First-principles data

Crystal  Theory  Remark  Result
F-43m BeTe(110) on Pm-3m BaSnO3(110)  r²SCAN+rVV10  -  work of separation 1.90 J/m²; shortest distance across 1.46 Å; interface dipole 0.154 eV
P21/m TiS3(001) covered by P-62m Pd2Si(10-10)  r²SCAN+rVV10  this method failed a lab check: work of separation  work of separation 0.88 J/m²
Im-3m Mo(110) covered by Pm-3m TiTc(110), fit 2  r²SCAN+rVV10  -  work of separation 5.73 J/m²; shortest distance across 2.61 Å; contact potential -0.103 eV
Pm-3m TbMg(110) covered by Pm-3m TmMg(110)  r²SCAN+rVV10  -  work of separation 2.29 J/m²; shortest distance across 3.25 Å; contact potential 0.11 eV
P21/c BaO2H2(001) covered by P42/mnm MgF2(110)  r²SCAN+rVV10  -  work of separation 1.05 J/m²; shortest distance across 1.82 Å
I4/mmm Dy2O2Te(101) covered by Im-3m Ta(110)  r²SCAN+rVV10  this method failed a lab check: work of separation  work of separation 1.36 J/m²
Fm-3m Tl2PtCl6(110) covered by Fm-3m Al(110)  r²SCAN+rVV10  this method failed a lab check: work of separation  work of separation 0.988 J/m²
I-4 ZnIn2Se4(100) covered by F-43m GaP(110)  r²SCAN+rVV10  -  work of separation 0.57 J/m²; shortest distance across 2.26 Å; interface dipole -0.72 eV